[r2SCAN meta-GGA] Hf2Fe3Sn [P63/mmc]: mean atoms-in-molecules (AIM) basin volume for Hf = 15.2 Å3, mean atoms-in-molecules (AIM) basin volume for Fe = 15.1 Å3, mean atoms-in-molecules (AIM) basin volume for Sn = 20.8 Å3
[r2SCAN meta-GGA] hexagonal MgHf₄GaC₂ [P6̄m2, no. 187]: mean atoms-in-molecules (AIM) basin volume for Mg = 11.2 Å3, mean atoms-in-molecules (AIM) basin volume for Hf = 18.7 Å3, mean atoms-in-molecules (AIM) basin volume for Ga = 23.8 Å3, mean atoms-in-molecules (AIM) basin volume for C = 14.0 Å3
[r2SCAN meta-GGA] hexagonal Y₃N₂S [P6₃/mmc, no. 194]: mean atoms-in-molecules (AIM) basin volume for Y = 13.9 Å3, mean atoms-in-molecules (AIM) basin volume for N = 16.9 Å3, mean atoms-in-molecules (AIM) basin volume for S = 25.1 Å3
[r²SCAN+rVV10] C2H8ClN5O [P-1]: mean atoms-in-molecules (AIM) basin volume for C = 6.5 Å3, mean atoms-in-molecules (AIM) basin volume for H = 2.9 Å3, mean atoms-in-molecules (AIM) basin volume for O = 19.7 Å3, mean atoms-in-molecules (AIM) basin volume for N = 13.7 Å3, mean atoms-in-molecules (AIM) basin volume for Cl = 31.9 Å3
[r2SCAN meta-GGA] KEu(CO3)2 [C2/c]: mean atoms-in-molecules (AIM) basin volume for K = 19.2 Å3, mean atoms-in-molecules (AIM) basin volume for Eu = 15.0 Å3, mean atoms-in-molecules (AIM) basin volume for C = 3.2 Å3, mean atoms-in-molecules (AIM) basin volume for O = 15.7 Å3
[r2SCAN meta-GGA] cubic V₆MnSi [Pm3̄, no. 200]: mean atoms-in-molecules (AIM) basin volume for V = 11.5 Å3, mean atoms-in-molecules (AIM) basin volume for Mn = 15.7 Å3, mean atoms-in-molecules (AIM) basin volume for Si = 17.8 Å3
[r2SCAN meta-GGA] CaPd6Sb [P4/mmm]: mean atoms-in-molecules (AIM) basin volume for Ca = 11.5 Å3, mean atoms-in-molecules (AIM) basin volume for Pd = 17.5 Å3, mean atoms-in-molecules (AIM) basin volume for Sb = 16.7 Å3
[r2SCAN meta-GGA] Sr6CuAg3 [P21/m]: mean atoms-in-molecules (AIM) basin volume for Sr = 28.7 Å3, mean atoms-in-molecules (AIM) basin volume for Cu = 42.1 Å3, mean atoms-in-molecules (AIM) basin volume for Ag = 50.5 Å3
[r2SCAN meta-GGA] orthorhombic Ca₃Ni₆As₅ [Pmmn, no. 59]: mean atoms-in-molecules (AIM) basin volume for Ca = 12.8 Å3, mean atoms-in-molecules (AIM) basin volume for Ni = 13.7 Å3, mean atoms-in-molecules (AIM) basin volume for As = 21.2 Å3
[r2SCAN meta-GGA] hexagonal Nb₄GaSiC₂ [P6̄m2, no. 187]: mean atoms-in-molecules (AIM) basin volume for Nb = 13.3 Å3, mean atoms-in-molecules (AIM) basin volume for Ga = 19.5 Å3, mean atoms-in-molecules (AIM) basin volume for Si = 18.2 Å3, mean atoms-in-molecules (AIM) basin volume for C = 11.3 Å3
[r2SCAN meta-GGA] monoclinic AgGa₆Al₅ [C2/m, no. 12]: mean atoms-in-molecules (AIM) basin volume for Ag = 19.3 Å3, mean atoms-in-molecules (AIM) basin volume for Ga = 21.1 Å3, mean atoms-in-molecules (AIM) basin volume for Al = 12.5 Å3
[r2SCAN meta-GGA] Ni20Ga3B6 [Fm-3m]: mean atoms-in-molecules (AIM) basin volume for Ni = 10.2 Å3, mean atoms-in-molecules (AIM) basin volume for Ga = 11.2 Å3, mean atoms-in-molecules (AIM) basin volume for B = 7.1 Å3
[r2SCAN meta-GGA] tetragonal CaAu₈Ga₄ [I4/mmm, no. 139]: mean atoms-in-molecules (AIM) basin volume for Ca = 13.2 Å3, mean atoms-in-molecules (AIM) basin volume for Au = 21.3 Å3, mean atoms-in-molecules (AIM) basin volume for Ga = 12.6 Å3
[r²SCAN+rVV10] monoclinic NaTl₅Cl₆ [C2/m, no. 12]: mean atoms-in-molecules (AIM) basin volume for Na = 9.6 Å3, mean atoms-in-molecules (AIM) basin volume for Tl = 31.5 Å3, mean atoms-in-molecules (AIM) basin volume for Cl = 32.2 Å3
[r²SCAN+rVV10] PdSe2 [R-3m]: mean atoms-in-molecules (AIM) basin volume for Pd = 15.5 Å3, mean atoms-in-molecules (AIM) basin volume for Se = 23.7 Å3
[r2SCAN meta-GGA] tetragonal Nb₅Si₂As [I4/mcm, no. 140]: mean atoms-in-molecules (AIM) basin volume for Nb = 15.4 Å3, mean atoms-in-molecules (AIM) basin volume for Si = 16.3 Å3, mean atoms-in-molecules (AIM) basin volume for As = 20.1 Å3
[r2SCAN meta-GGA] CaMgAu [Pnma]: mean atoms-in-molecules (AIM) basin volume for Ca = 15.0 Å3, mean atoms-in-molecules (AIM) basin volume for Mg = 9.0 Å3, mean atoms-in-molecules (AIM) basin volume for Au = 46.5 Å3
[r²SCAN+rVV10] orthorhombic CH₅N₃ [P2₁2₁2₁, no. 19]: mean atoms-in-molecules (AIM) basin volume for C = 7.6 Å3, mean atoms-in-molecules (AIM) basin volume for H = 2.6 Å3, mean atoms-in-molecules (AIM) basin volume for N = 17.5 Å3
[r²SCAN+rVV10] Rb2Sc2PaS6 [C2/m]: mean atoms-in-molecules (AIM) basin volume for Rb = 28.0 Å3, mean atoms-in-molecules (AIM) basin volume for Sc = 10.3 Å3, mean atoms-in-molecules (AIM) basin volume for Pa = 19.9 Å3, mean atoms-in-molecules (AIM) basin volume for S = 32.1 Å3
[r2SCAN meta-GGA] hexagonal HoGa₂ (holmium digallide) [P6/mmm, no. 191]: mean atoms-in-molecules (AIM) basin volume for Ho = 17.7 Å3, mean atoms-in-molecules (AIM) basin volume for Ga = 21.7 Å3
[r2SCAN meta-GGA] monoclinic Zr₂BeP [P2₁/m, no. 11]: mean atoms-in-molecules (AIM) basin volume for Zr = 15.7 Å3, mean atoms-in-molecules (AIM) basin volume for Be = 9.8 Å3, mean atoms-in-molecules (AIM) basin volume for P = 23.0 Å3
[r2SCAN meta-GGA] rhombohedral LaCu₉Ag₂ [R3̄m, no. 166]: mean atoms-in-molecules (AIM) basin volume for La = 19.7 Å3, mean atoms-in-molecules (AIM) basin volume for Cu = 13.0 Å3, mean atoms-in-molecules (AIM) basin volume for Ag = 17.9 Å3
[r2SCAN meta-GGA] tetragonal MnAl₃ [I4/mmm, no. 139]: mean atoms-in-molecules (AIM) basin volume for Mn = 17.1 Å3, mean atoms-in-molecules (AIM) basin volume for Al = 13.4 Å3
[r2SCAN meta-GGA] rhombohedral Pd₃In₂Se₂ [R3̄m, no. 166]: mean atoms-in-molecules (AIM) basin volume for Pd = 17.9 Å3, mean atoms-in-molecules (AIM) basin volume for In = 19.6 Å3, mean atoms-in-molecules (AIM) basin volume for Se = 23.0 Å3
[r2SCAN meta-GGA] orthorhombic La₃InAl [Cmcm, no. 63]: mean atoms-in-molecules (AIM) basin volume for La = 29.4 Å3, mean atoms-in-molecules (AIM) basin volume for In = 35.5 Å3, mean atoms-in-molecules (AIM) basin volume for Al = 33.6 Å3
[r2SCAN meta-GGA] monoclinic CoZn₁₃ [C2/m, no. 12]: mean atoms-in-molecules (AIM) basin volume for Co = 12.4 Å3, mean atoms-in-molecules (AIM) basin volume for Zn = 13.9 Å3
[r²SCAN+rVV10] triclinic CuPdS₆ [P1̄, no. 2]: mean atoms-in-molecules (AIM) basin volume for Cu = 12.2 Å3, mean atoms-in-molecules (AIM) basin volume for Pd = 16.6 Å3, mean atoms-in-molecules (AIM) basin volume for S = 21.2 Å3
[r2SCAN meta-GGA] tetragonal V₂Ru₅SiB₂ [P4/mbm, no. 127]: mean atoms-in-molecules (AIM) basin volume for V = 9.7 Å3, mean atoms-in-molecules (AIM) basin volume for Ru = 15.1 Å3, mean atoms-in-molecules (AIM) basin volume for Si = 9.8 Å3, mean atoms-in-molecules (AIM) basin volume for B = 6.8 Å3
[r²SCAN+rVV10] monoclinic TlIn₂Br₃ [P2₁/m, no. 11]: mean atoms-in-molecules (AIM) basin volume for Tl = 29.6 Å3, mean atoms-in-molecules (AIM) basin volume for In = 27.3 Å3, mean atoms-in-molecules (AIM) basin volume for Br = 35.6 Å3
[r2SCAN meta-GGA] hexagonal KSn₂ [P6₃/mmc, no. 194]: mean atoms-in-molecules (AIM) basin volume for K = 21.8 Å3, mean atoms-in-molecules (AIM) basin volume for Sn = 35.8 Å3
[r2SCAN meta-GGA] KSb(PO4)2 [R-3]: mean atoms-in-molecules (AIM) basin volume for K = 22.1 Å3, mean atoms-in-molecules (AIM) basin volume for Sb = 8.4 Å3, mean atoms-in-molecules (AIM) basin volume for P = 2.9 Å3, mean atoms-in-molecules (AIM) basin volume for O = 16.1 Å3
[r²SCAN+U] hexagonal CuCr₂O₄H [P6̄m2, no. 187]: mean atoms-in-molecules (AIM) basin volume for Cu = 14.2 Å3, mean atoms-in-molecules (AIM) basin volume for Cr = 7.7 Å3, mean atoms-in-molecules (AIM) basin volume for O = 11.7 Å3, mean atoms-in-molecules (AIM) basin volume for H = 1.2 Å3